DFT results

Cu2InGaSe4 (I-4); r²SCAN; VB1–VB2 splitting 0.00 eV
Hg2Tl5I4Br5 (No. 140); r2SCAN+rVV10; VB1–VB2 splitting 0.00 eV
AuNaSe2 (No. 14); r²SCAN; VB1–VB2 splitting 0.00 eV
AuSbO4 (No. 15); r²SCAN; VB1–VB2 splitting 0.00 eV
Na2Mg(SeO4)2·2H2O (No. 2); r²SCAN; VB1–VB2 splitting 0.00 eV
SnCdAsP (No. 9); r2SCAN+rVV10; VB1–VB2 splitting 0.06 eV
SnZnBi2O6 (No. 14); r²SCAN; VB1–VB2 splitting 0.00 eV
NdH2I (No. 166); r2SCAN+rVV10; VB1–VB2 splitting 0.96 eV
Cs3PdH5 (P4/mbm); r²SCAN; VB1–VB2 splitting 0.78 eV
C8H7BrO3 (No. 15); r2SCAN+rVV10; VB1–VB2 splitting 0.00 eV
LaTlSe2 (No. 166); r2SCAN+rVV10; VB1–VB2 splitting 0.97 eV
Pb2AgRbBr6 (No. 146); r2SCAN+rVV10; VB1–VB2 splitting 0.19 eV
YAgCs2Cl6 (No. 225); r2SCAN+rVV10; VB1–VB2 splitting 0.00 eV
Li2MgW2O8 (P-1); r²SCAN; VB1–VB2 splitting 0.23 eV
RbV2AsO8 (P-3); r²SCAN; VB1–VB2 splitting 0.00 eV
BaGeF6 (R-3m); r²SCAN; VB1–VB2 splitting 0.00 eV
NaAcF4 (P4/mmm); r²SCAN; VB1–VB2 splitting 0.04 eV
CsCeReN4 (P21/m); r²SCAN; VB1–VB2 splitting 0.02 eV
MgIn2O4 (magnesium indium oxide) (No. 91); r²SCAN; VB1–VB2 splitting 0.00 eV
BiSrO3 (No. 148); r²SCAN; VB1–VB2 splitting 1.39 eV
LiPoO2Br (No. 11); r²SCAN; VB1–VB2 splitting 0.00 eV
LiAgTeCl6 (P-31c); r2SCAN+rVV10; VB1–VB2 splitting 0.17 eV
CuTcO4 (Cmcm); r²SCAN; VB1–VB2 splitting 0.70 eV
Te (tellurium) (No. 186); r2SCAN+rVV10; VB1–VB2 splitting 0.58 eV